Formula & Space group & Functional & Remark & Result & lab value \\
\hline
Te$_{66}$Ge$_{26}$S$_8$ glass & - & r2SCAN+rVV10 & a learned potential made the glass & mass density 5.123 g/cm^3; Young modulus 18.712 GPa; average coordination number 2.587; bond length averaged over all bonds 2.629 Å; formation energy per atom (E$_{form}$) 0.031 eV atom⁻¹ & - \\
scandium telluride Sc$_2$Te$_3$ & C2/m & optB86b-vdW & - & ρ 5.36 g/cm^3; formation energy with respect to competing phases 14 meV atom⁻¹; electronic DOS g(E$_F$) 0.05 per eV per atom & Sc2Te3 (hexagonal): density 5.29 g/cm³ (298 K) \\
B2 LaMg & Pm-3m & DFT-r2SCAN & - & ρ 4.30 g/cm^3; formation energy with respect to competing phases -6 meV atom⁻¹; cohesive energy per atom 2.95 eV atom⁻¹ & - \\
TiO$_2$-Ta$_2$O$_5$-ZrO$_2$ glass (molar ratio 77.2:8.7:14.1) & - & r2SCAN+rVV10 & a learned potential made the glass & mass density 4.89 g/cm^3 & - \\
TaV$_2$W$_3$ intermetallic & Amm2 & DFT-r2SCAN & - & ρ 15.04 g/cm^3; average nearest-neighbor distance 2.683 Å; a-axis lattice constant 4.453 Å; b 4.394 Å; length of lattice vector c 9.415 Å; average nearest-neighbor distance at the 14-coordinate V site 2.893 Å & - \\
ruthenium niobium oxide RuNb$_2$O$_6$ & R3 & DFT-r2SCAN & - & ρ 6.05 g/cm^3; formation energy with respect to competing phases 116 meV atom⁻¹; cohesive energy per atom 6.35 eV atom⁻¹ & - \\
SrCaPb intermetallic & Pnma & DFT-r2SCAN & - & ρ 5.19 g/cm^3; formation energy with respect to competing phases -33 meV atom⁻¹; cohesive energy per atom 2.99 eV atom⁻¹ & - \\
zirconium iodide ZrI$_2$ & P6$_3$/mmc & DFT-r2SCAN & - & ρ 5.88 g/cm^3; formation energy with respect to competing phases 33 meV atom⁻¹; cohesive energy per atom 3.74 eV atom⁻¹ & - \\
CoNiPd2 & P2/m & DFT-r2SCAN & - & ρ 10.60 g/cm^3; formation energy with respect to competing phases 43 meV atom⁻¹; cohesive energy per atom 4.38 eV atom⁻¹; electronic DOS g(E$_F$) 0.85 per eV per atom & - \\
calcium silver phosphide CaAgP & P6$_3$/mmc & DFT-r2SCAN & - & ρ 4.753 g/cm^3; average nearest-neighbor distance 2.716 Å; a-axis lattice constant 4.323 Å; length of lattice vector c 7.724 Å; average nearest-neighbor distance at the 12-coordinate Ca site 3.156 Å & - \\
Li2CuO3 & C2/m & DFT-r2SCAN & - & ρ 4.18 g/cm^3; formation energy with respect to competing phases 70 meV atom⁻¹; cohesive energy per atom 3.90 eV atom⁻¹; electronic DOS g(E$_F$) 0.21 per eV per atom & - \\
La$_2$O$_3$-ZrO$_2$-Ta$_2$O$_5$-Al$_2$O$_3$ glass (molar ratio 23.6:42.5:19.7:14.2) & - & r2SCAN+rVV10 & a learned potential made the glass & mass density 6.078 g/cm^3; Young modulus 96.117 GPa; average coordination number of the cations 6.062; bond length averaged over all bonds 2.181 Å; formation energy per atom (E$_{form}$) -3.477 eV atom⁻¹ & - \\
Cs$_2$ZnSn intermetallic & Cmcm & DFT-r2SCAN & - & ρ 4.23 g/cm^3; formation energy with respect to competing phases -33 meV atom⁻¹; cohesive energy per atom 1.77 eV atom⁻¹ & - \\
Mo$_3$SiGe$_5$ & C2 & DFT-r2SCAN & - & ρ 8.500 g/cm^3; average nearest-neighbor distance 2.614 Å; a-axis lattice constant 4.764 Å; b 8.269 Å; length of lattice vector c 6.736 Å; conventional unit cell angle β 90.20 ° & - \\
vanadium sulfide VS$_2$ & Fmm2 & r2SCAN+rVV10 & - & ρ 3.56 g/cm^3 & - \\
Zr$_2$Co$_3$Sn$_2$ intermetallic & R3m & DFT-r2SCAN & - & ρ 8.37 g/cm^3; formation energy with respect to competing phases 16 meV atom⁻¹; cohesive energy per atom 4.99 eV atom⁻¹; electronic DOS g(E$_F$) 0.62 per eV per atom & - \\